[r2SCAN] Ca2PtAuP2 (space group No. 187), biaxial ε∥ = +4.5%, (001) plane: N(E) within ~0.2 eV of EF = 0.219 states/eV per atom, strain energy = 30.15 meV per atom, direction-averaged in-plane stress σip (positive for tension) = 5.268 GPa
[WC] Fr2CsAuF6 (space group Fm-3m): N(E) within ~0.2 eV of EF = 0.951 states/eV per atom
[HSE06] HfTaS3Te (space group No. 156) (remark: doubtful): N(E) within ~0.2 eV of EF = 0.336 states/eV per atom
[SG4] WMoRuNi (space group No. 25): N(E) within ~0.2 eV of EF = 0.939 states/eV per atom, mean carrier speed at the Fermi energy = 3.435 10⁵ m/s, ħω_p (directional average) = 5.331 eV, mean ρ0 × λ over crystal directions = 7.507 10⁻¹⁶ Ω m²
[HSE12s] SnGe3C2 (space group No. 8): N(E) within ~0.2 eV of EF = 0.260 states/eV per atom
[r²SCAN+SOC] CoNi3Cu2Sn2 (space group No. 69), at 6 gigapascals: N(E) within ~0.2 eV of EF = 0.405 states/eV per atom
[WC] Y4AsP2Se (space group No. 10), biaxial ε∥ = +1.5%, (001) plane: N(E) within ~0.2 eV of EF = 0.224 states/eV per atom
[r²SCAN+D3(BJ)] ZnCuSi (space group No. 216), keeping the AuCuSi lattice: N(E) within ~0.2 eV of EF = 0.306 states/eV per atom, mean carrier speed at the Fermi energy = 10.58 10⁵ m/s
[PBEsol] Ni2Ag2In5Bi (space group No. 156): N(E) within ~0.2 eV of EF = 0.472 states/eV per atom
[r²SCAN-L] TaNbVW (space group No. 216): N(E) within ~0.2 eV of EF = 1.296 states/eV per atom, mean carrier speed at the Fermi energy = 4.878 10⁵ m/s
[r2SCAN] Ca2CuGe2 (space group C2/m), -1% uniaxial strain along [100]: N(E) within ~0.2 eV of EF = 0.303 states/eV per atom, strain energy = 0.787 meV per atom, σ_uniaxial (tensile > 0) = -1.007 GPa
[r²SCAN+rVV10] HfCo2Ag (space group No. 123): N(E) within ~0.2 eV of EF = 0.340 states/eV per atom, mean carrier speed at the Fermi energy = 3.430 10⁵ m/s, spin polarization near EF = -82.92 %, largest local spin magnetic moment μ_spin = 0.782 μ_B